DFT results

[r²SCAN+rVV10, without spin-orbit coupling, averaged at 300 K, over all directions] Ag2ZnGeSeS3 (Cm): mean hole mass = 0.83 mₑ
[HSE06] C (Fd-3m), P on C's site next to Sn on C's site (remark: P_C–Sn_C(-1) may not be converged): net spin moment (charge -1) = 0 μB
[HSE06] NdMn2O5 (Pbam) (remark: 4f levels left out): theoretical least direct gap = 3.14 eV
[PBEsol+SOC] trigonal Nb2Co (P-3m1, trigonal): net moment = 0.36 μB per atom
[r2SCAN] tetragonal Ca5Ge3 (I4/mcm, tetragonal) (remark: without LO-TO splitting): top optical phonon = 235 cm⁻¹
[r²SCAN+U] rhombohedral MgNiTi2O6 (R3, rhombohedral): rms displacement along one axis at 298 K (Mg) = 0.071 Å, rms displacement along one axis at 298 K (Ni) = 0.065 Å, rms displacement along one axis at 298 K (Ti) = 0.061 Å, rms displacement along one axis at 298 K (O) = 0.070 Å
[r2SCAN] rhombohedral SrAl2As2O7 (R32, rhombohedral): highest phonon frequency = 1087 cm-1, highest longitudinal phonon frequency at gamma = 1087 cm-1, mean phonon frequency = 399 cm-1, Debye temperature of the mean phonon frequency = 766 K, widest phonon gap = 212 cm-1, zero point energy = 74.3 meV/atom
[r2SCAN] tetragonal Ti4TaGe3 (I4/mcm, tetragonal): wavelength (dip in reflectance) = 550 nm, reflectance (dip in reflectance) = 45 %
[r²SCAN+rVV10 and r²SCAN] Sr4OBr6 (P63mc): electron Frohlich coupling = 2.37, electron polaron binding = 61 meV, electron polaron mass = 0.49 m_e, mean longitudinal polar phonon = 25 meV
[r2SCAN] tetragonal Sr5Pt2In (I4/mcm, tetragonal): elastic constant (C11) = 52.5 GPa, elastic constant (C12) = 31.6 GPa, elastic constant (C13) = 21.5 GPa, elastic constant (C33) = 50.4 GPa, elastic constant (C44) = 20.2 GPa, elastic constant (C66) = 23.1 GPa
[r²SCAN shifted to the HSE06 gap] cubic rubidium hexafluorogermanate (Fm-3m, cubic): refractive index at long wavelengths = 1.41, electronic permittivity = 1.98, refractive index at 589 nm = 1.41, Abbe number = 110, onset of direct absorption at 1 per μm = 9.27 eV, theoretical onset above band gap = 0.50 eV [experimental value: Rb2GeF6 (phase not stated): refractive index = 1.3961 (at 589 nm, middle principal value)]
[r²SCAN shifted to the HSE06 gap] rhombohedral MgSc2HfS6 (R3, rhombohedral): refractive index at long wavelengths = 2.60, electronic permittivity = 6.75, refractive index at 589 nm = 2.83, birefringence at long wavelengths = 0.013, birefringence at 589 nm = 0.035, Abbe number = 7.8
[r²SCAN with HSE06 band edges] monoclinic Ba2WO3F4 (Cc, monoclinic), substitutional nitrogen impurity at the oxygen site, 4a position (0.37, 0.06, 0.79), optimal growth conditions for forming this defect (remark: further charges may be stable): formation energy with Fermi level at valence band top (charge +2) = -1.14 eV, formation energy with Fermi level at valence band top (charge +1) = 0.70 eV, formation energy with Fermi level at valence band top (charge 0) = 2.86 eV, formation energy with Fermi level at valence band top (charge -1) = 5.07 eV
[r2SCAN] Mg2ZnN2 (I4/mmm): density = 2.97 g/cm³, cohesive energy = 3.57 eV/atom
[r²SCAN+SOC] orthorhombic Y2CuInS4 (Cmcm, orthorhombic) (remark: The undoped crystal's own electrons and holes change the coefficient by 10 μV/K or more up to 10¹⁸ per cm³ at 900 K, and the second set's often at heavier doping and lower temperature too. Those values hang on the gap, and on giving electrons and holes the same relaxation time. r2SCAN usually makes a gap too narrow. HSE06 gives these bands a gap of 1.35 eV): undoped conductivity over relaxation time (a, 600 K) = 0.0025 ×10¹⁸ per Ω m s, undoped conductivity over relaxation time (a, 900 K) = 0.074 ×10¹⁸ per Ω m s, undoped conductivity over relaxation time (b, 600 K) = 0.0013 ×10¹⁸ per Ω m s, undoped conductivity over relaxation time (b, 900 K) = 0.032 ×10¹⁸ per Ω m s, undoped conductivity over relaxation time (c, 600 K) = 0.00033 ×10¹⁸ per Ω m s, undoped conductivity over relaxation time (c, 900 K) = 0.0079 ×10¹⁸ per Ω m s
[r2SCAN] monoclinic RbK2OF (P21/m, monoclinic): energy above hull = 56 meV/atom, cohesive energy = 3.03 eV/atom, density = 2.94 g/cm³
[r2SCAN] BaSrAl4O8 (Imm2): shear modulus = 53.1 GPa, Young's modulus = 133 GPa, Poisson ratio = 0.26, density = 3.95 g/cm³, hydrostatic bulk modulus = 90.0 GPa, universal anisotropy index = 0.08
[BEEF-vdW] tetragonal NiCuAl2 (P4/mmm, tetragonal): lowest optical phonon at the zone centre (negative if imaginary) = 87.46 cm⁻¹
[r²SCAN+rVV10] platinum monogermanide (101) (Pnma) on a GST(0001) (P-3m1) substrate (remark: this method failed a lab check: work of separation): work of separation = 0.92 J/m²
[r2SCAN] rhombohedral YFeCo2 (R-3m, rhombohedral) (remark: metallic, and in good metals electrons carry most of the heat): bulk over shear modulus = 2.88, longitudinal sound speed = 5.05 km/s, transverse sound speed = 2.46 km/s, mean sound speed = 2.76 km/s, Debye temperature = 334 K, minimum lattice thermal conductivity = 0.91 W/(m K)
[r²SCAN+SOC] tetragonal MgHfWO6 (P42nm, tetragonal), electron carriers: highest power factor over relaxation time (300 K) = 12 ×10¹⁰ W/(m K² s), highest power factor over relaxation time (600 K) = 17 ×10¹⁰ W/(m K² s), highest power factor over relaxation time (900 K) = 17 ×10¹⁰ W/(m K² s)
[r2SCAN] Co5CuAl4 (P4/mmm): density of states within about 0.2 eV of the Fermi level = 0.589 states/eV per atom, spin polarisation near the Fermi level = -54.66 %, largest spin moment on one atom = 1.113 μB
[HSE06] orthorhombic TiMo2Al9 (Fmmm, orthorhombic): lowest optical phonon at the zone centre (negative if imaginary) = 121.4 cm⁻¹
[r²SCAN+rVV10] triclinic C22H20N2O3 (P1, triclinic): elastic constant (C24) = -2.5 GPa, elastic constant (C25) = 1.3 GPa, elastic constant (C26) = 1.3 GPa, elastic constant (C34) = 2.1 GPa, elastic constant (C35) = -1.3 GPa, elastic constant (C36) = 1.9 GPa
[r2SCAN] V2C (Pbcn): bulk modulus = 260 GPa
[r2SCAN] cubic DyPtBi (F-43m, cubic): rms displacement along one axis at 0 K (Dy) = 0.032 Å, rms displacement along one axis at 0 K (Pt) = 0.033 Å, rms displacement along one axis at 0 K (Bi) = 0.030 Å
[r²SCAN+rVV10] C6H8Cl2N2Pd (P2/c): energy above hull = 206 meV/atom, cohesive energy = 4.53 eV/atom, density = 2.24 g/cm³
[r2SCAN] hexagonal Y7Ir3 (P63mc, hexagonal): resistivity times mean free path along worst axis = 81.9 ×10⁻¹⁶ Ω m²
[r²SCAN+U+rVV10] Cs2SrMnCl6 (Fm-3m): electron density of states mass = 7.5 m_e, effective density of conduction states at 300 K = 5.2e+20 per cm³, distance to the next conduction band of its spin = 0.00 eV, hole mass = 20 m_e, hole density of states mass = 18 m_e, effective density of valence states at 300 K = 2e+21 per cm³
[r²SCAN+rVV10] triclinic C11H17ClO3Pd (P-1, triclinic): distance to the next valence band = 0.00 eV
[r²SCAN+rVV10] RbTl2In3Br6 (C2/m): electrons per atom (filled shells, Rb 4p) = 6.0, band centre from the valence band top (filled shells, Rb 4p) = -10.49 eV, electrons per atom (filled shells, Tl 6s) = 1.9, band centre from the valence band top (filled shells, Tl 6s) = -4.34 eV, electrons per atom (filled shells, Tl 6p) = 0.8, electrons per atom (filled shells, In 5s) = 1.9
[r²SCAN+U] tetragonal Fe2AlO4 (P4122, tetragonal): net moment = 0.14 μB per atom